Computed values

PbUO4 [Pbcm]; DFT-r2SCAN; bulk modulus K 86 GPa
orthorhombic BaLiSbSe3 [Pbam]; r2SCAN + SOC; spin-orbit-induced spin splitting in the valence band 0.00 meV; spin-splitting coefficient αVB 0.00 eV Å; SOC-induced conduction-band spin splitting 0.00 meV; k-linear conduction-band spin-splitting coefficient 0.00 eV Å
rhombohedral BaTiO3(11-20)/OsSi(110) junction; r2SCAN+rVV10; ideal work of separation 1.77 J m-2; minimum atom–atom distance between film and substrate 1.65 angstrom; interface dipole (ID) -1.62 eV
orthorhombic Nb2RhTa [Ama2]; DFT-r2SCAN; volume per atom 17.0 A^3/atom
orthorhombic ordered Sc3.5In1.5N [Cmmm]; DFT-r2SCAN; magnetization M 0.00 μB per atom
CaCu5-type Ni5Th; DFT-r2SCAN (remark: metallic, and in good metals electrons carry most of the heat); Pugh's ratio B/G 2.44; vl 5.02 km/s; transverse sound velocity 2.59 km/s; Debye sound velocity vD 2.90 km/s; TD 360 K; κL,min 0.99 W/(m K) [experimental value: Debye temperature = 365.5 K (Haucke compound, polycrystal, calorimetric, low-temperature calorimetry)]
triclinic C16H22O14P4Pr2 [P-1]; r2SCAN+rVV10; elastic modulus c11 49.7 GPa; elastic modulus c12 28.0 GPa; elastic modulus c13 21.1 GPa; elastic modulus c22 68.0 GPa; elastic modulus c23 28.0 GPa; elastic modulus c33 64.1 GPa
triclinic C3H6LiO7P [P-1]; r2SCAN+rVV10 shifted to the HSE06 gap; direct absorption edge (α = 1 μm⁻¹) 4.80 eV; theoretical onset energy in excess of the band gap Eg 0.09 eV; direct absorption edge (α = 10 μm⁻¹) 4.85 eV; direct contribution to the absorption coefficient at 589 nm 0.00 per μm; photovoltaic efficiency limit of a 0.5 μm film from direct optical transitions 0.0 %
monoclinic Ca3Fe5O16Sn3 [Pm]; r2SCAN+U; largest sphere-integrated spin magnetic moment 4.02 μB
β-N4Si3, interstitial O atom adjacent to substitutional C on the Si site; DFT-HSE06 (remark: some electrons of C_Si–O_i(-6) may be the host's own; C_Si–O_i(-6) may not be converged; C_Si–O_i can rearrange into a lower defect; C_Si(-4) can rearrange into a lower defect; some electrons of C_Si(-4) may be the host's own; C_Si(-4) may not be converged; the host may rearrange around O_i(-2)); association energy (n-type limit, EF = Ec, isolated defects minus complex) -1.64 eV
orthorhombic AgCu3La2 [Fmmm]; DFT-r2SCAN; interband imaginary permittivity ε″ at 0.5 eV 46; interband imaginary permittivity ε″ at 0.75 eV 47; interband imaginary permittivity ε″ at 1 eV 55; interband imaginary permittivity ε″ at 1.25 eV 41; interband imaginary permittivity ε″ at 1.5 eV 18; interband imaginary permittivity ε″ at 2 eV 6.1
P63/mmc MoTe2(0001) on P21/c La2SiO5(10-1); r2SCAN+rVV10; ideal work of separation 0.37 J m-2; minimum atom–atom distance between film and substrate 3.03 angstrom; interface dipole (ID) -0.04 eV
monoclinic Ba2Ce3S8 [C2/m]; r2SCAN+rVV10; energy above the convex hull 101 meV atom⁻¹; atomization energy per atom 5.36 eV/atom; density 3.92 g/cm³
monoclinic BeGaTa [C2/m]; DFT-r2SCAN; formation energy -0.34 eV/atom
CuSe2(010)/hexagonal La(0001) junction; r2SCAN+rVV10; ideal work of separation 4.69 J m-2; minimum atom–atom distance between film and substrate 2.72 angstrom; contact potential difference 1.71 eV
ScVO2(SeO3)2 [P21/c], Cr on Sc's site; r2SCAN with HSE06 band edges; (2+/+) double donor level above the valence band 0.11 eV; (2+/+) double donor level below the conduction band 3.85 eV; (+/0) donor level above the valence band 0.94 eV; donor ionization energy (+/0) 3.02 eV; acceptor ionization energy (0/-) 3.16 eV
tetragonal AlAu4Cu2 [I4/mmm]; DFT-r2SCAN; Cu 3d PDOS at EF (states/eV/Cu atom) 0.14; Au 5d PDOS at EF (states/eV/Au atom) 0.094; Al 3p PDOS at EF (states/eV/Al atom) 0.53
CaVO2 [C2/m], Nb substituting for V, 1 in 8; SCAN+rVV10 (remark: doubtful: the run may have ended in a false, metastable or unconverged electronic or spin state); total magnetization of the cell 2 μB
Ca3Ni6Ge2 [Im-3m]; DFT-r2SCAN; rigidity modulus 54.0 GPa; elastic modulus 136 GPa; Poisson's ratio ν 0.26; density 5.90 g/cm³; hydrostatic bulk modulus 95.2 GPa; universal anisotropy index (5G_V/GR + KV/KR − 6) 0.29
rhombohedral Ge3La8STe4 [R-3m]; r2SCAN+rVV10; S 3p PDOS at EF (states/eV/S atom) 0.029
orthorhombic Ni3Th(1 0 0) [Pmma], NM calculation; r2SCAN+rVV10; surface formation energy 1.94 J m-2
triclinic C10H24Cl3CuN [P-1]; r2SCAN+rVV10; energy above the convex hull 57 meV atom⁻¹; atomization energy per atom 4.02 eV/atom; density 1.54 g/cm³
a-Se-Ga-Sb (28 at.% Ga and 12 at.% Sb, balance Se); r2SCAN with HSE06's shift (remark: a learned potential made the glass); refractive index (1550 nm) 2.751
monoclinic AgO8TmW2 [P2/c]; DFT-r2SCAN; rigidity modulus 38 GPa; elastic modulus 102 GPa
tetragonal Ag2AuS4Si [I-42m]; DFT-r2SCAN; worst-axis ρ0λ 67.8 ×10⁻¹⁶ Ω m²
C14 NbCo2 [P63/mmc]; DFT-r2SCAN; worst-axis ρ0λ 13.0 ×10⁻¹⁶ Ω m²; transport spin polarization 1 %
tetragonal GeS4Zn2 [I-42m]; DFT-r2SCAN; electron Fröhlich coupling constant 0.706; polaronic binding energy of a conduction electron 27 meV; effective mass of the electron polaron 0.36 m₀; hole Fröhlich coupling constant 1.38; Eb (hole polaron) 52 meV; average energy of the polar longitudinal-optic modes 37 meV
Sc4Pt2AgZn [R-3m], (11-20) surface, 9.3 Å film; DFT-r2SCAN; workfunction 3.72 eV
tetragonal BeCe2Pt4Si3 [P-4m2]; DFT-r2SCAN; unscreened plasma frequency 2.93 eV; Fermi-surface rms average of vF 2.87 ×10⁵ m/s; interconnect figure of merit ρλ 18.4 ×10⁻¹⁶ Ω m²; lowest Drude plasma frequency 1.40 eV; ωp,max 3.45 eV; best-axis ρλ 13.7 ×10⁻¹⁶ Ω m²
Sr3Ga2O6 [I4/mmm], (001) surface; G0W0 from r2SCAN, with the vacuum from r2SCAN; surface G₀W₀ ionisation potential (IP) 5.62 eV; E_vac − E_CBM (G_0W_0) 2.21 eV
rhombohedral Al4C5Zr2 [R-3m], (Al_Zr + Zr_Al) defect complex, charge: 0; DFT-r2SCAN; antisite pair formation energy (nearby sites) 3.06 eV
monoclinic Au6InY2 [C2/m]; DFT-r2SCAN; nearest-neighbour Au–Au distance 2.85 angstrom; Au–In nearest-neighbor distance 2.94 angstrom; Y–Au nearest-neighbor distance 2.98 angstrom